Crystal; Symmetry; Case; Functional; Result
NaVSi2O6; C2/c; (100) surface, ending in half a plane of NaV over O; r2SCAN+U; "filled surface states above valence top 0.31 eV; tensile surface stress averaged over directions -3.1 N/m"
CaCrP2O7; P-1; (101) surface, ending in half a plane of O over Cr; r2SCAN+U; "filled surface states above valence top 0.34 eV; empty surface states below conduction bottom 0.59 eV; tensile surface stress averaged over directions 0.8 N/m"
Na2Mn(NH2)4; P21/c; (10-1) surface, ending in H over H (out of NaNH), NH2 (out of NaN3H3), H, NaN2H (out of NaN3H3), NaN (out of NaNH) and Mn; r²SCAN; "filled surface states above valence top 0.33 eV; tensile surface stress averaged over directions 0.1 N/m"
pyrochlore calcium pyrotantalate; -; (110) surface plane, terminated by a half layer of O over a half layer of CaTa, a half layer of O and CaTaO3; r²SCAN; "filled surface states above valence top 0.47 eV; tensile surface stress averaged over directions 0.7 N/m"
orthorhombic strontium scandate; Cmcm, no. 63; (130) surface plane, terminated by SrO over 2 O; r²SCAN; "filled surface states above valence top 0.12 eV; tensile surface stress averaged over directions 2.1 N/m"
trigonal BaSr2MgSi2O8; P-3m1, no. 164; (10-10) surface plane, terminated by a half layer of BaMg over 2 O and SrSiO2; r²SCAN; "filled surface states above valence top 0.18 eV; tensile surface stress averaged over directions -0.3 N/m"
monoclinic MgH4C4O6; C2/c, no. 15; (11-1) surface plane, terminated by MgH over 2 O; r²SCAN; "filled surface states above valence top 0.45 eV; tensile surface stress averaged over directions -0.2 N/m"
MoSi2O6; C2/c; (11-1) surface, ending in O over Si; r2SCAN+U; "filled surface states above valence top 0.22 eV; tensile surface stress averaged over directions -0.5 N/m"
Sr2Co2O5; Cc; (010) surface, ending in 2 O over O; r²SCAN; "filled surface states above valence top 0.24 eV; tensile surface stress averaged over directions -0.5 N/m"
orthorhombic barium uranate; Pbcm, no. 57; (102) surface plane, terminated by O over O and 2 O; r²SCAN; "filled surface states above valence top 0.49 eV; tensile surface stress averaged over directions 0.8 N/m"